DFT results

We ran r²SCAN on Sc4RhIn (F-43m) and found that its compression modulus is 81 GPa.

We ran r²SCAN on BiRuTe (P21/c) and found that its compression modulus is 107 GPa.

We ran r²SCAN on Zr2Pd2Sn (P4/mbm) and found that its compression modulus is 143 GPa.

When CoAl3O6 (R32) is calculated with r²SCAN, the compression modulus is 259 GPa.